Calculated properties

With GGA-PBEsol, we obtain for AlSiO3 (#162) a cell volume V (Z = 2) of 108.3 Å³.
With HSEsol, we obtain for monoclinic thorium dicarbide a volume of the unit cell (12 atoms) of 181.8 Å³.
Calculations on CoRbSe2 (#15) with GGA-PBEsol yield a cell volume (Z = 4) of 419.8 Å³.
With DFT-LDA, we obtain for CsCl-type PdMg a cell volume V (2 atoms) of 29.94 Å³.
Calculations on Be4Se3S (Amm2) with GFN1-xTB (tight binding) yield a conventional cell volume (16 atoms) of 274.9 Å³ and a volume per atom of 17.18 Å³.
Calculations on InMnCl3 (#221) with r²SCAN yield a unit cell volume (5 atoms) of 125.0 Å³ and a volume per atom of 25.00 Å³.
With r²SCAN, we obtain for FeIn2Te4 (Pmn21) a cell volume (14 atoms) of 485.0 Å³.
Calculations on Cd4SrBaSb4 (#10) with r²SCAN yield a unit cell volume of 318.0 Å³, a number of formula units Z of 1 and a volume per atom of 31.80 Å³.
Calculations on Cd3SeTe2 (#156) with PBE+D3 yield a unit-cell volume of 197.5 Å³, a number of atoms in the cell of 6 and a volume per atom of 32.91 Å³.
Calculations on TlMnMoF6 (P-31c) with r2SCAN+U yield a cell volume of 326.0 Å³ and a number of formula units Z of 2.
Calculations on YNi3Si2 (P6/mmm) with HSE yield a volume of the unit cell (Z = 1) of 82.37 Å³ and a volume per atom of 13.73 Å³.
With r2SCAN+rVV10, we obtain for C20H40CuN6O6 (P-1) a volume of the conventional unit cell of 547.5 Å³ and a number of formula units Z of 1.
With HSE, we obtain for Mn4ZrHf (#216) (remark: doubtful) a unit-cell volume of 435.6 Å³, a number of formula units Z of 4 and a volume per atom of 18.15 Å³.
Calculations on AlRhCu (#47) with GGA-PBEsol yield a cell volume V of 47.13 Å³ and a number of formula units Z of 1.
With r²SCAN, we obtain for InLi (#227) a cell volume of 316.9 Å³ and a number of formula units Z of 8.
With r²SCAN, we obtain for HfNbTaN3 (#38) a unit-cell volume (Z = 2) of 133.6 Å³.
Calculations on rock-salt lead polonide with r2SCAN+rVV10 yield a cell volume (Z = 4) of 289.8 Å³.
With revPBE+D3(BJ), we obtain for Sn3In5Cu3Sb (#38) a volume of the unit cell (Z = 2) of 559.5 Å³.
With PET-OMAD-S (machine-learned potential), we obtain for ZnMg3Si2O8 (#166) a volume of the conventional unit cell (hexagonal axes) of 399.1 Å³ and a number of formula units Z of 3.
With r²SCAN, we obtain for TiFe2Al (P4/mmm) a unit cell volume of 48.67 Å³ and a number of atoms in the cell of 4.
Calculations on Sc2ZrSi2 (P4/mbm) with r²SCAN yield a cell volume V (Z = 2) of 191.8 Å³.
Calculations on AgLaPbSeTe2 (#63) with HSE yield a cell volume (24 atoms) of 723.7 Å³.
Calculations on barium carbonate (BaCO3) (#44) with HSE yield a volume of the unit cell (10 atoms) of 161.8 Å³.
With GGA-PBEsol, we obtain for L10 NiFe (P4/mmm) a conventional cell volume (2 atoms) of 21.57 Å³.
Calculations on Cr5O12 (#230) with r2SCAN+U yield a unit-cell volume of 1776 Å³ and a number of atoms in the cell of 136.
Calculations on Al2FeZnTe6 (#1) with r2SCAN+rVV10 yield a unit cell volume of 2278 Å³ and a number of formula units Z of 8.
Calculations on Ag2S3 (#43) with HSE yield a unit cell volume of 1026 Å³ and a number of formula units Z of 8.
Calculations on ScCu2 (I4/mmm) with r²SCAN yield a unit cell volume (Z = 2) of 88.98 Å³ and a volume per atom of 14.83 Å³.
With HSE12+SOC, we obtain for CoRuBaAs2 (#119) a unit cell volume (10 atoms) of 201.3 Å³.
With GGA-PBEsol, we obtain for Ga2Se3 (C2/m) a cell volume V (20 atoms) of 450.4 Å³.
With PET-OMat-S (machine-learned potential), we obtain for Rb2MgCaF6 (#225) a unit cell volume (40 atoms) of 640.7 Å³.
With SevenNet-l3i5 (machine-learned potential), we obtain for Ga3InN4 (#31) a volume of the conventional unit cell of 203.6 Å³, a number of atoms in the cell of 16 and a volume per atom of 12.72 Å³.